Computed values

formula & space group & method & unit cell volume (Z = 4) [Å³] & volume per atom [Å³] \\
\hline
Sr2YBiSe5 & Pnma & r2SCAN+rVV10 & 1049 & 29.13 \\